With DFT (PBEsol), we obtain for Zr5RuSb2 (space group I4/mcm) a magnetic moment of 0.00 μB/formula unit. Calculations on Cr5Mo (space group No. 65) with DFT (r2SCAN) yield a magnetic moment of 0.00 μB/formula unit. Calculations on In15Ba24SbP32 (space group No. 1) with HSEsol yield a magnetic moment of 0.00 μB/formula unit. Calculations on Zr4ZnSr23O32 (space group No. 8) with PBE0 yield a magnetic moment of 0.00 μB/formula unit. Calculations on CsH4BO4 (space group No. 85) with DFT (PBE) yield a magnetic moment of 0.00 μB/formula unit. With DFT (PBEsol), we obtain for Gd2Cu2In (space group P4/mbm) a magnetic moment of 14.61 μB/formula unit. Calculations on Ni3Hf3As4 (space group No. 220) with r2SCAN+rVV10 yield a magnetic moment of 0.00 μB/formula unit. With DFT (PBE), we obtain for TaTiO4 (space group P21/c) (remark: other calculations of this phase find no net moment) a magnetic moment of 0.96 μB/formula unit. With DFT-LDA, we obtain for Co4CuAgAl2 (space group Cmmm) (remark: another spin order may be lower) a magnetic moment of 4.02 μB/formula unit. Calculations on AlY2Ge2 (space group No. 71) with DFT (PBE) yield a magnetic moment of 0.00 μB/formula unit. With r2SCAN+rVV10, we obtain for HfSiTe (space group No. 129) a magnetic moment of 0.00 μB/formula unit. With DFT (r2SCAN), we obtain for InBAs2 (space group No. 122) a magnetic moment of 0.00 μB/formula unit. Calculations on BaRh2Si9 (space group C2/c) with HSEsol yield a magnetic moment of 0.00 μB/formula unit. Calculations on BeCN2 (space group No. 67) with DFT (r2SCAN) yield a magnetic moment of 0.00 μB/formula unit. With DFT (r2SCAN), we obtain for Be4AgCu3 (space group No. 123) a magnetic moment of 0.00 μB/formula unit. Calculations on Ba2Pb2Pa2O11 (space group Cmmm) with DFT (r2SCAN) yield a magnetic moment of 0.00 μB/formula unit.